At the PBEsol+DMFT level, RhTa (P4/mmm) shows a largest paramagnetic-state d-shell local moment at long times of 0.000 Bohr magnetons, an instantaneous d-shell moment (maximum over sites) of 1.254 Bohr magnetons and a quasiparticle mass renormalisation of 1.035.
According to HSE06, the Te_P-Cd_Ga associate in GaP (gallium monophosphide) has a μ_spin(q = 0) of 0 Bohr magnetons.
At the r2SCAN level, Zr2Si3Se (Cmcm) shows a mass density of 5.40 g/cc, a formation energy ΔE_cp relative to the most competing phases of 3 meV atom⁻¹, an atomization energy per atom of 5.58 eV per atom and an electronic density of states at the Fermi level N(E_F) of 0.18 per eV per atom.
According to r²SCAN+SOC, TaRh5 (Cmmm) (+1% biaxial strain in the (010) plane) has an average DOS within approximately ±0.2 eV of the Fermi level of 0.750 states/eV per atom.
According to r2SCAN, Pu3CeNa4S8 (R-3m) has an in-plane (ab) electron effective mass of 12 m₀.
At the r²SCAN+rVV10 level, I-42d SiO2 (101) on top of P6_3/mmc MoSe2 (0001) shows a shortest nearest-neighbor distance across the interface of 2.38 Å.
According to r2SCAN, Sn2Ag2La (P4/nmm) has an electric field gradient V_zz at La of 5.28 ×10²¹ V/m², a quadrupole asymmetry parameter for lanthanum of 0.00, a modulus of the lanthanum nuclear quadrupole coupling e²Qq/h of 26.3 MHz and a frequency of the uppermost La NQR line of 5.63 MHz.
According to HSE06 + spin-orbit coupling, electron carriers in MgBi2O4 (C2/m) has a maximum PF/τ at 300 K of 4.0 ×10¹⁰ W/(m K² s), a maximum PF/τ at 600 K of 13 ×10¹⁰ W/(m K² s) and a maximum PF/τ at 900 K of 27 ×10¹⁰ W/(m K² s).
According to r²SCAN+rVV10, MgTe (magnesium telluride) (Cmcm) has an avg. Bader vol. (Mg) of 7.3 Å3 and an avg. Bader vol. (Te) of 60.5 Å3.
At the r2SCAN level, Ba5Ru2O11 (C2/c) shows a magnetic moment of 0.00 μ_B/atom.
At the r2SCAN level, ScMgSe2 (R-3m) shows a CIELAB lightness of 43, an a* value of 0.00, a CIE b* of -12 and a CIE 1976 a,b chroma of 12.
At the r2SCAN level, a Ni_Cu center in CuSc3 (Pnma) (1 in 8) shows a substitution energy of -0.40 eV.
According to HSE06, the N_i-O_N associate in GaN (gallium mononitride) (remark: O_N–N_i(-2) has rearranged away from the named sites; shallow levels aren't counted) has a most negative stable charge state of -2 e.
According to r²SCAN+U, RuFeLi4O6 (C2) has a bulk/shear modulus ratio of 1.56, a v_l of 6.78 km s⁻¹, a shear wave velocity of 3.98 km s⁻¹, a v_m of 4.41 km s⁻¹, a Debye temp. of 634 K and a lower limit of lattice thermal conductivity of 1.9 W/m·K.
According to r2SCAN, CdBa2O3 (Pnma) has a directionally averaged hole effective mass (harmonic mean) of 2.114 m₀.
At the r²SCAN with HSE06 band edges level, a V_O center in BaY2O4 (barium yttrium oxide) (Pnma) (site 4c at 0.07 0.25 0.57) (remark: further charges may be stable) shows a ZPL position for hole capture by a center of charge +1 of 3.07 eV, a mean energy of the phonons coupled to hole capture by a centre of charge +1 of 46 meV and a luminescence band maximum for radiative capture of a hole by the defect with charge +1 of 2.09 eV.
At the r2SCAN level, 2H-CuYO2 (P6_3/mmc) shows a G-modulus of 36.3 GPa, a Young's modulus of 99.4 GPa, a Poisson's coefficient ν of 0.37, a mass density of 5.00 g/cc, a bulk modulus −V(∂P/∂V) of 124 GPa and a universal elastic anisotropy index of 3.5.
At the MACE-MPA-0 (machine-learned potential) level, Ni8N (Fm-3m) shows a bulk modulus B_0 of 222 GPa.
At the r²SCAN + spin-orbit coupling level, electron carriers in RbAuBr4 (rubidium tetrabromoaurate(III)) (P2_1/c) (remark: The undoped crystal's own electrons and holes change the coefficient by 10 μV/K or more up to 10¹⁸ per cm³ at 900 K, and the second set's often at heavier doping and lower temperature too. Those values hang on the gap, and on giving electrons and holes the same relaxation time. r2SCAN usually makes a gap too narrow) shows a 600 K Seebeck coefficient when doped to 1e+18 carriers per cubic centimeter of -753 μV K⁻¹, a 600 K Seebeck coefficient when doped to 1e+19 carriers per cubic centimeter of -554 μV K⁻¹, a 600 K Seebeck coefficient when doped to 1e+20 carriers per cubic centimeter of -355 μV K⁻¹ and a 600 K Seebeck coefficient when doped to 1e+21 carriers per cubic centimeter of -151 μV K⁻¹.
According to HSE06, CaGa2O4 (monocalcium gallate) (Pbcm) has a theoretical minimum direct band gap of 4.27 eV and a theoretical band-gap energy (incl. SOC) of 4.27 eV.
At the r2SCAN level, Gd2Cr2C3 (C2/m) shows a Bader partial charge averaged over Gd sites of 1.57 e, a Bader partial charge averaged over Cr sites of 0.99 e and a Bader partial charge averaged over C sites of -1.71 e.
At the HSE06 + spin-orbit coupling level, Bi2Mg6AsN (Fm-3m) shows an electrical conductivity per relaxation time σ/τ of the undoped material at 300 K of 0.00050 ×10¹⁸ per Ω m s, an electrical conductivity per relaxation time σ/τ of the undoped material at 600 K of 0.052 ×10¹⁸ per Ω m s and an electrical conductivity per relaxation time σ/τ of the undoped material at 900 K of 0.33 ×10¹⁸ per Ω m s.
At the HSE06 level, a Mg_Sc center in ScCuS2 (P3m1) shows a transition level ε(−/0) measured from the VBM of 0.03 eV and a transition level ε(−/0) measured down from the CBM of 1.86 eV.
At the an optimally tuned hybrid (PBE-based) level, SnZr3O8 (Fmm2) shows a short-range HFX fraction α_SR (tuned) of 24.0 % and a position variance ⟨r²⟩ − ⟨r⟩² of the tuning Wannier function of 1.33 Å².
At the r2SCAN level, RuLiRbO4 (P6_3) shows a heat of formation of -1.49 eV per atom.
At the HSE06 level, an I-42d AgAlTe2 (110)/F-43m GaSb (110) heterostructure (remark: not checked against measurements) shows a valence band offset of AgAlTe2 with respect to GaSb of -0.81 eV and a conduction band offset of AgAlTe2 with respect to GaSb of 0.50 eV.
At the r2SCAN level, the (110) face of Rh6Ti2B (Fm-3m) (top layer 2 Rh, then Ti2Rh2B) shows an isotropic surface stress f (tensile positive) of 0.7 N/m.
At the r²SCAN+U+rVV10 level, Tl2MnTeO6 (P-31c) shows an energy above hull (E_hull) of 0.0 meV atom⁻¹, a mass density of 7.03 g/cc and a SOC-corrected formation energy of -1.312 eV per atom.
At the r2SCAN level, Ni2ScLaSi4 (Amm2) shows an average interband dielectric loss factor ε″ over the 800–2500 nm band of 23.
At the r2SCAN level, AlRuNiSc (F-43m) shows a Bader partial charge averaged over Sc sites of 1.51 e, a Bader partial charge averaged over Ni sites of -1.04 e, a Bader partial charge averaged over Ru sites of -1.99 e and a Bader partial charge averaged over Al sites of 1.52 e.
According to HSE06, V2MgK3F9 (P-3m1) has a size of the largest magnetic moment inside any vanadium atomic sphere of 2.27 Bohr magnetons.
At the HSE06 level, SnInAg (C2/m) (-1% uniaxial strain along [001]) (remark: doubtful: it relaxed to a cell whose proportions differ from the given one's by over 8%) shows a theoretical band gap of 0.00 eV.